Calculated properties

PbAu2Cl8 in I422 was studied in r2SCAN+rVV10 shifted to the HSE06 gap, where its calculated energy difference ΔE (absorption onset minus band gap) equals 0.35 eV, its lowest photon energy with direct absorption coefficient α_dir ≥ 10 μm⁻¹ equals 2.87 eV, its α_dir(589 nm) equals 0.00 per μm and its ideal solar conversion efficiency of a 0.5 micron thick PV cell without phonon-assisted absorption equals 9.7 %.

Within PET-OMat-S (machine-learned potential), FeTe in Fm-3m (remark: not the ground state; without LO-TO splitting) is found to have a maximum zone-center phonon frequency (no LO-TO splitting) of 131 cm⁻¹.

C14H12N2O in P-1 was studied in r2SCAN+rVV10, where its electron DOS effective mass equals 5.0 m_e, its effective DOS N_c (T = 300 K) equals 2.8e+20 cm⁻³, its spacing of the two lowest CBs equals 0.25 eV, its effective mass of a hole (m*_h) equals 8.5 m_e, its m_dh* equals 7.1 m_e and its 300 K effective density of valence-band states N_V equals 4.8e+20 cm⁻³.

Within r2SCAN+rVV10, Al0.71Mg0.29Ox glass (remark: a learned potential made the glass; this method failed its lab check; its conductivities tend to be low) is found to have an Allen-Feldman thermal conductivity at 600 K of 1.86 W/mK.

Within r2SCAN meta-GGA, Mg4ZnTa3N8 in R-3m is found to have an avg. Bader vol. (Mg) of 4.7 Å³, an avg. Bader vol. (Zn) of 8.7 Å³, an avg. Bader vol. (Ta) of 9.8 Å³ and an avg. Bader vol. (N) of 13.7 Å³.

Ra2SrF6 in Immm was studied in r2SCAN meta-GGA, where its conduction-band effective mass along a equals 0.45 m_e, its electron effective mass along the c axis equals 0.46 m_e and its b-axis electron effective mass equals 0.48 m_e.

Ca3AlO in Pm-3m was studied in r2SCAN meta-GGA, where its average volume per atom equals 22.6 Å³ per atom.

Within r2SCAN meta-GGA, the (010) face of lithium beryllium silicate in Pc (O termination above LiBe, O and O) is found to have a surface energy γ of 0.85 J/m2.

Rb4HgBi2 in R-3m was studied in r2SCAN+rVV10, where its electron mass m* in the basal (ab) plane equals 0.26 m_e and its electron effective mass along the c axis equals 0.20 m_e.

β-sodium tetrahydroborate in P4_2/nmc was studied in r2SCAN meta-GGA, where its wavenumber of the most intense Raman band equals 2394 cm⁻¹, its area % of the strongest Raman peak equals 58, its scattering efficiency of the strongest Raman-active phonon equals 330 ×10⁻⁹ per cm per sr, its total Raman scattering efficiency S equals 570 ×10⁻⁹ per cm per sr and its average electronic contribution to the dielectric constant equals 2.47.

Within HSE06 hybrid DFT, NaCu2VSe4 in P-42m is found to have a calculated electronic band gap of 1.63 eV.

Mo2Co in I4/mcm (-2.25% uniaxial strain along [110], other dimensions held) was studied in HSE06 hybrid DFT, where its N(E) within ~0.2 eV of E_F equals 0.740 states/eV per atom.

Bi3B5O12 in Pnma was studied in r2SCAN+rVV10, where its number of electrons in occupied 6s states per Bi atom equals 1.8, its normalized first moment of the occupied Bi 6s projected density of states about the VBM equals -8.05 eV, its number of electrons in occupied 6p states per Bi atom equals 1.3, its normalized first moment of the occupied Bi 6p projected density of states about the VBM equals -3.63 eV, its number of electrons in occupied 2p states per B atom equals 1.1 and its normalized first moment of the occupied B 2p projected density of states about the VBM equals -5.65 eV.

CaBiO3 in R3 (300 K) was studied in r2SCAN meta-GGA, where its 3rd-order/2nd-order force ratio in percent for thermal displacements with classical statistics equals 19, its four-phonon share of heat-carrying phonon scattering in per cent equals 6 and its tunnelling contribution as a percentage of thermal conductivity equals 9.

Within r2SCAN+U, La3PuO6Cl3 in P21 is found to have a net spin moment of 0.15 μB per atom.

Ga2SiS in I-42d (temperature: 300) was studied in r2SCAN meta-GGA, where its max. principal κ_L (300 K, BTE, r2SCAN) equals 13.84 W/mK, its isotopically pure average lattice thermal conductivity at 300 K (r2SCAN, BTE) equals 13.26 W/mK, its four-phonon contribution to the total scattering rate of heat-carrying phonons at 300 K (BTE, r2SCAN) equals 8.9 %, its mean free path above which phonons carry half of the heat at 300 K (Boltzmann transport, r²SCAN) equals 186.2 nm, its lattice contribution to the thermal conductivity along a at 300 K (Boltzmann transport, r2SCAN functional) equals 12.69 W/mK and its lattice thermal conductivity along the b axis at 300 K (BTE, r2SCAN) equals 12.69 W/mK.